DFT results

In1 N3 (R-3m, #166) | DFT-HSE06 | computed band gap 2.0 eV
Cl3 Li4 Nb1 Se2 (P-6m2, #187) | HSE06+D3 | computed band gap 1.8 eV
Ge2 O5 Sr1 (P-1, #2) | DD-r²SCANH with spin-orbit coupling | computed band gap 5.8 eV
fluorite-type SrF2 | DFT-PBE | computed band gap 7.0 eV